We ran r2SCAN on CaYCdTl (F-43m) and found that its magnetic moment per formula unit is 0.00 μB.
We ran r2SCAN+U on Ca2CrWO6 (P-1) and found that its magnetic moment per formula unit is 0.00 μB.
When Ce4Te3S4 (C2) is calculated with r2SCAN+rVV10 (remark: the magnetic order is undecided), the magnetic moment per formula unit is 0.01 μB.
When ScZrGa (P63/mmc) is calculated with r2SCAN, the magnetic moment per formula unit is 0.00 μB.
We ran HSE06 on Ag2V2TiSe6 (P-31m) (remark: another spin order may be lower) and found that its magnetic moment per formula unit is 4.06 μB.
We ran HSE06 on KNdPdO3 (C2/m) (remark: 4f moments left out) and found that its magnetic moment per formula unit is 0.00 μB.
We ran PBEsol on ZrTi3Fe2As3 (Amm2) (remark: another spin order may be lower) and found that its magnetic moment per formula unit is 2.19 μB.
When GaAlSeS (P63mc) is calculated with r2SCAN, the magnetic moment per formula unit is 0.00 μB.
When Ti5RhSb2 (I4/mcm) is calculated with r2SCAN, the magnetic moment per formula unit is 0.00 μB.
When half-Heusler LuPdBi (F-43m) is calculated with r2SCAN+rVV10, the magnetic moment per formula unit is 0.00 μB.
We ran r2SCAN+rVV10 on ZnIn2SnSb4 (P-421m) and found that its magnetic moment per formula unit is 0.00 μB.
We ran r2SCAN on lithium metaborate (LiBO2) (P41212) and found that its magnetic moment per formula unit is 0.00 μB.